Zn$_{0.5625}$Mg$_{0.4375}$S$_{0.1875}$Se$_{0.8125}$/GaAs$_{0.1875}$P$_{0.75}$Sb$_{0.0625}$ heterojunction, strained to Ge (110); HSE06 with spin–orbit coupling (remark: this method failed a lab check: barrier for electrons); electron barrier from the first layer into the second -0.076 eV
ZnPtTeO6 in P42nm, at 300 K; DFT-r2SCAN; frequency below which heat is carried in 100 nm grains (50%) 101 cm-1; frequency below which heat is carried in 100 nm grains (90%) 213 cm-1
Tl2Zn(H2P2O7)2·2H2O in P-1; DFT-r2SCAN; field gradient Vzz (Tl) -7.23 ×10²¹ V/m²; field gradient's asymmetry (Tl) 0.29; field gradient Vzz (Zn) 0.54 ×10²¹ V/m²; field gradient's asymmetry (Zn) 0.69; quadrupole coupling size (Zn) 1.61 MHz; highest NQR line (Zn) 0.447 MHz
Sr$_6$CaHf(BO$_3$)$_6$ in #148; DFT-r2SCAN; shear modulus 42.9 GPa; Young's modulus 107 GPa; Poisson ratio 0.24; density 4.48 g/cm³; hydrostatic bulk modulus 68.3 GPa; universal anisotropy index 0.30
FeGa$_2$O$_4$ in #164; LDA+U; calculated band gap 0.00 eV
LaNiRuP$_2$ in #119; DFT-r2SCAN; net moment 0.11 μB/atom
CdGa$_4$As$_4$S in #160, Si incorporated on the Ga sublattice, Wyckoff position 3a at (0, 0, 0.4), chemical potentials most favourable to the defect; r2SCAN with HSE06 band edges; formation energy with Fermi level at valence band top (charge +1) -0.56 eV; formation energy with Fermi level at valence band top (charge 0) 0.67 eV
SrHI in P4/nmm, sheet, 1 layer; HISS; calculated smallest direct gap 5.572 eV